DFT results

Task: estimate the HSE result for NiBiAs in P2₁/c.
Answer: computed band gap in the presence of spin-orbit coupling 0.00 eV

Q: What does r²SCAN give for Y₆AtO₁₂ in R-3?
A: The computed band gap in the presence of spin-orbit coupling is 0.00 eV.

Q: What does HSE give for ordered In₀.₁₂₅Al₀.₈₇₅N in Cm?
A: The computed band gap in the presence of spin-orbit coupling is 4.52 eV.

Task: estimate the HSE result for a random solid solution of ZrTe₀.₀₆₂O₁.₉₃₈ in P2₁/c (remark: The cell didn't keep the structure that is given, since its atoms moved up to 0.9 Å from their sites, so its values are those of a distorted form).
Answer: computed band gap in the presence of spin-orbit coupling 3.26 eV

Q: What does r²SCAN give for Ir₂AuIn₄ in R-3m?
A: The computed band gap in the presence of spin-orbit coupling is 0.00 eV.

Q: What does r²SCAN+U+rVV10 give for K₂CrI₄ in I4/mmm?
A: The computed band gap in the presence of spin-orbit coupling is 0.00 eV.

Q: What does HSE06+D3 give for Sn₁₂PoS₂₃ in P1?
A: The computed band gap in the presence of spin-orbit coupling is 0.69 eV, the theoretical density is 4.54 g/cc and the formation energy ΔE_cp relative to the most competing phases is 119 meV atom⁻¹.

Q: What does r²SCAN give for Rh₂IrAu in P4/mmm?
A: The computed band gap in the presence of spin-orbit coupling is 0.00 eV.